Simulation summary

r2SCAN+D3(BJ) run on Zr3VC3N (R3m) finished: unit cell volume (hexagonal axes) = 279.4 Å³, number of formula units Z = 3